With r2SCAN+U, we obtain for Sc2Mn2SiF6 (Fd-3m) a cell volume of 1414 Å³ and a number of formula units Z of 8. Calculations on Ti2CO2 (I-4m2) with MACE-MPA-0+D3(BJ) (machine-learned potential) (remark: doubtful: it relaxed to a cell whose proportions differ from the given one's by over 8%) yield a cell volume of 118.6 Å³ and a number of atoms in the cell of 10. Calculations on NaF2 (P21/m) with r2SCAN+rVV10 yield a cell volume of 154.8 Å³ and a number of atoms in the cell of 12. With r2SCAN meta-GGA, we obtain for ZnNi2Y2 (C2/c) a cell volume (Z = 4) of 367.2 Å³ and a volume per atom of 18.36 Å³. Calculations on Zn4Cr3Hf5N4 (Cm) with DFT (PBEsol) (remark: doubtful: the cells may differ in a second way, such as a distortion that only some of them made, so their differences needn't come from the stated change) yield a cell volume (Z = 2) of 427.1 Å³. Calculations on TaAgS3 (Cmcm) with r2SCAN meta-GGA yield a cell volume of 372.5 Å³, a number of atoms in the cell of 20 and a volume per atom of 18.62 Å³. Calculations on VCo2Li3O6 (C2/m) with MACE-MPA-0 (machine-learned potential) yield a cell volume of 217.2 Å³, a number of atoms in the cell of 24 and a volume per atom of 9.049 Å³. Calculations on CoNiZnGa (I-4m2) with DFT (PBEsol) yield a cell volume of 91.88 Å³, a number of atoms in the cell of 8 and a volume per atom of 11.48 Å³. Calculations on WMoCV (P3m1) with MACE-MPA-0 (machine-learned potential) yield a cell volume (4 atoms) of 52.98 Å³. With PET-OMAD-S (machine-learned potential), we obtain for SnHfS4 (Imma) a cell volume (24 atoms) of 544.0 Å³. With DFT (PBE), we obtain for Au4Co2Fe (R-3m) a cell volume (hexagonal axes, 21 atoms) of 324.6 Å³. Calculations on In3PAs2 (Imm2) with SevenNet-0 (machine-learned potential) yield a cell volume (Z = 2) of 340.1 Å³. With DFT (PBEsol), we obtain for La2S2Te (Immm) a cell volume (10 atoms) of 347.7 Å³. Calculations on S (P21/c) with r2SCAN+D4 yield a cell volume of 595.7 Å³, a number of atoms in the cell of 24 and a volume per atom of 24.82 Å³. With DFT (PBEsol), we obtain for MgCu2SiSe2Te2 (C2) a cell volume (16 atoms) of 388.0 Å³. With r2SCAN meta-GGA, we obtain for LiMgPdSn (F-43m) a cell volume (Z = 4) of 269.6 Å³. With DFT (PBE), we obtain for Pd8Se (Cmmm) a cell volume (Z = 2) of 289.4 Å³ and a volume per atom of 16.08 Å³. With DFT-LDA, we obtain for Hg2Ca3SrGe2 (P-4m2) a cell volume (8 atoms) of 194.7 Å³. Calculations on SnGeSi2O8 (P3) with MACE-MPA-0+D3(BJ) (machine-learned potential) yield a cell volume of 219.4 Å³ and a number of atoms in the cell of 12. With PET-OMAD-S (machine-learned potential), we obtain for CuPt-ordered InAs0.5Sb0.5 a cell volume (hexagonal axes, 12 atoms) of 376.7 Å³. Calculations on HgGdAsO (P4/nmm) with MACE-MPA-0 (machine-learned potential) yield a cell volume of 155.1 Å³, a number of atoms in the cell of 8 and a volume per atom of 19.39 Å³. With LAK, we obtain for Al2GaP3 (P3m1) a cell volume (6 atoms) of 125.1 Å³. Calculations on NiCaSb (F-43m) with r2SCAN meta-GGA yield a cell volume of 261.2 Å³ and a number of formula units Z of 4. With HSE06+D3, we obtain for InSeCl (P3m1) a cell volume (Z = 1) of 81.47 Å³ and a volume per atom of 27.16 Å³.